DFT results

compound, space group, case, theory, remark, result
tetragonal PrOBr (praseodymium oxybromide), "P4/nmm, No. 129", H_i defect, HSE, 4f levels left out, transition level ε(+/-) measured from the VBM 3.63 eV; transition level ε(+/-) measured down from the CBM 1.90 eV
"α-W(110) deposited on rhombohedral Sb(0001), fit 2", -, -, r²SCAN+rVV10, -, work of separation W_sep 1.82 J/m^2; minimum distance across the interface d_min 2.66 angstrom; junction contact potential 0.792 eV
triclinic CuS2O6F2 (copper(II) fluorosulfate), "P-1, No. 2", -, r²SCAN+rVV10 and HSE06, -, ν of the strongest IR band 1170 1/cm; IR intensity of the most intense mode 2192 km/mol; sum of IR intensities 5760 km/mol; maximum polar-mode LO frequency ω_LO 1371 1/cm
AlBO3, P21/c, -, r²SCANh, -, theoretical E_gap 8.25 eV